Computed values

- Au3Ag2In2 (space group P-1, #2): DFT (PBEsol) (remark: doubtful: it relaxed to a cell whose proportions differ from the given one's by over 8%) volume of the unit cell (7 atoms) 126.5 Å³
- ordered Rb0.5Li0.5HgBr3 (space group P1, #1): r2SCAN+rVV10 unit cell volume 309.6 Å³, number of atoms in the cell 10
- ZrWN2 (space group R-3m): PET-OMAD-S (machine-learned potential) unit cell volume (hexagonal axes, Z = 3) 128.9 Å³
- Ag2ZnO2 (space group P43212, #96): r2SCAN meta-GGA unit-cell volume (Z = 4) 282.6 Å³
- Ba2SrNbO5(OH) (space group P1, #1): r2SCAN meta-GGA volume of the unit cell 168.1 Å³, number of atoms in the cell 11, volume per atom 15.28 Å³
- Ca2RuZn3 (space group R-3m, #166): optPBE-vdW volume of the unit cell (hexagonal axes, Z = 3) 345.7 Å³
- MgMnSc4Se8 (space group F-43m, #216): PET-OMat-S (machine-learned potential) conventional cell volume (56 atoms) 1403 Å³
- Ag2NiCr2Se6 (space group C2/m, #12): r2SCAN meta-GGA unit cell volume (Z = 2) 451.2 Å³
- Nb4Co5Ir3 (space group P2/m, #10): PET-OMat-S (machine-learned potential) unit cell volume 168.2 Å³, number of atoms in the cell 12, volume per atom 14.02 Å³
- K3In3Ge12Si8 (space group Pm-3n, #223): r2SCAN meta-GGA cell volume 1245 Å³, number of atoms in the cell 52, volume per atom 23.95 Å³
- LaZrPd2Ge2 (space group P-3m1, #164): vdW-DF2 volume of the conventional unit cell 132.2 Å³, number of atoms in the cell 6, volume per atom 22.04 Å³
- CdP4 (space group P21/c, #14): HSE06+D3 cell volume V 196.6 Å³, number of atoms in the cell 10, volume per atom 19.66 Å³
- NiVF6 (space group P-1, #2): r2SCAN+U cell volume V (8 atoms) 96.48 Å³, volume per atom 12.06 Å³
- In4AlN5 (space group I-4m2, #119): r2SCAN meta-GGA unit cell volume 288.4 Å³, number of formula units Z 2, volume per atom 14.42 Å³
- Sc2TiAl (space group Fm-3m): DFT (PBEsol) unit cell volume (Z = 4) 313.7 Å³, volume per atom 19.61 Å³
- AgPdNbO4 (space group Imma): r2SCAN meta-GGA conventional cell volume (28 atoms) 379.4 Å³
- ErAu (space group Pm-3m, #221): MS2 cell volume V (Z = 1) 43.24 Å³
- GaBiSe2 (space group C2/m): DFT (PBEsol) volume of the unit cell 200.5 Å³, number of formula units Z 2, volume per atom 25.06 Å³
- weberite-type Ho3TaO7: r2SCAN meta-GGA conventional cell volume 575.5 Å³, number of formula units Z 4
- InGa5P6 (space group P3m1, #156): DFT (PBEsol) cell volume V 251.3 Å³, number of formula units Z 1
- SrCd2 (space group Imma, #74): r2SCAN+D3(BJ)-ATM unit-cell volume 341.2 Å³, number of formula units Z 4
- Ba3CaMn3O9 (space group P-6m2, #187): r2SCAN+U conventional cell volume (16 atoms) 223.5 Å³, volume per atom 13.97 Å³
- Ni2Rh2O5 (space group C2/m, #12): r2SCAN+U unit cell volume (Z = 4) 380.5 Å³
- Zr2Ni4GaSb (space group C2/m, #12): HSE06 hybrid DFT unit-cell volume (Z = 2) 240.6 Å³
- HoCoNi (space group Imma, #74): r2SCAN meta-GGA unit cell volume (12 atoms) 179.2 Å³
- Yb(SeO3)F (space group P21/c, #14): r2SCAN meta-GGA volume of the unit cell (Z = 4) 314.4 Å³
- NbFe2 (space group Fd-3m, #227): DFT-LDA (remark: doubtful) cell volume V 291.2 Å³, number of formula units Z 8, volume per atom 12.13 Å³
- Sr3Ir2O7 (space group C2/m, #12): MACE-MPA-0 (machine-learned potential) (remark: doubtful) conventional cell volume (Z = 2) 328.3 Å³
- MgCd2ZnSO3 (space group Pm, #6): r2SCAN meta-GGA volume of the conventional unit cell (8 atoms) 125.9 Å³, volume per atom 15.73 Å³
- ZnHgGe2P3As (space group P1, #1): HSE06 hybrid DFT volume of the unit cell 174.7 Å³, number of formula units Z 1
- Ti4SnPN2 (space group P-6m2, #187): DFT (PBEsol) unit cell volume (Z = 1) 103.5 Å³
- B2 MgAg (space group Pm-3m): r2SCAN+rVV10 unit-cell volume (2 atoms) 35.58 Å³